We ran hybrid DFT (HSE06) on MgZn2Te3 (Cmc21) and found that its volume of the unit cell (Z = 4) is 734.0 Å³ and its volume per atom is 30.58 Å³.
We ran DFT (PBEsol) on Th2AlGe2 (#127) and found that its volume of the unit cell (10 atoms) is 226.5 Å³ and its volume per atom is 22.65 Å³.
We ran rMS-RPBEl on cubic strontium molybdenum trioxide and found that its volume of the unit cell (5 atoms) is 64.22 Å³.
We ran DFT (r2SCAN) on K2SBr3Cl3 (#42) and found that its volume of the unit cell is 1017 Å³ and its number of atoms in the cell is 36.
When Zr2TiSb3 (#166) is calculated with r²SCAN+rVV10, the volume of the unit cell (hexagonal axes, 18 atoms) is 428.9 Å³.
When Ga3AlP4 (#38) is calculated with PET-OMAD-S (machine-learned potential), the volume of the unit cell (16 atoms) is 323.2 Å³.
We ran DFT (LDA) on BaPb3Se4 (#221) and found that its volume of the unit cell is 234.4 Å³ and its number of atoms in the cell is 8.
We ran GFN1-xTB (tight binding) on GaAlAs2 (C222) and found that its volume of the unit cell is 547.4 Å³ and its number of formula units Z is 6.
We ran DFT (r2SCAN) on LaMg3As3 (#148) and found that its volume of the unit cell (hexagonal axes) is 1083 Å³ and its number of formula units Z is 6.
We ran mBEEF on IrAl5 (#47) and found that its volume of the unit cell (Z = 1) is 88.14 Å³.
When Ni2ZnCu (Fm-3m) is calculated with revPBE, the volume of the unit cell is 191.5 Å³, the number of atoms in the cell is 16 and the volume per atom is 11.97 Å³.
We ran DFT (PBEsol) on Cr4BC (Fdd2) and found that its volume of the unit cell is 425.5 Å³ and its number of formula units Z is 8.
When Li2PdPt2O7 (#12) is calculated with DFT (r2SCAN), the volume of the unit cell is 530.4 Å³, the number of formula units Z is 4 and the volume per atom is 11.05 Å³.
We ran r²SCAN+rVV10 on RbPr2Te3 (P-3m1) and found that its volume of the unit cell (Z = 1) is 220.6 Å³.
When D1a Ni4W is calculated with r²SCAN+rVV10, the volume of the unit cell (Z = 2) is 112.5 Å³.
We ran DFT (PBEsol) on AgYPo2 (#74) and found that its volume of the unit cell is 951.1 Å³ and its number of formula units Z is 8.
When Li3Mg2SbTe2 (#160) is calculated with DFT (r2SCAN), the volume of the unit cell (hexagonal axes) is 615.8 Å³ and the number of formula units Z is 3.
We ran DFT (r2SCAN) on Pb5Si2C (P3m1) and found that its volume of the unit cell is 223.6 Å³ and its number of atoms in the cell is 8.
We ran DFT (PBE) on ZrNb2Mn8Al (P3m1) and found that its volume of the unit cell is 157.8 Å³, its number of formula units Z is 1 and its volume per atom is 13.15 Å³.
We ran DFT (PBE) on CrB-type yttrium monosilicide and found that its volume of the unit cell (8 atoms) is 173.4 Å³.
We ran r²SCAN+rVV10 on Rb2Ca2BiP (#99) and found that its volume of the unit cell is 222.3 Å³, its number of formula units Z is 1 and its volume per atom is 37.05 Å³.
When PtPb2 (#140) is calculated with DFT (r2SCAN), the volume of the unit cell (12 atoms) is 286.1 Å³.
We ran DFT (PBEsol) on Zr2Zn3 (P4/mbm) and found that its volume of the unit cell is 173.4 Å³ and its number of atoms in the cell is 10.
When Sr12Mn6O23 (#2) is calculated with r²SCAN+U, the volume of the unit cell (Z = 1) is 543.7 Å³.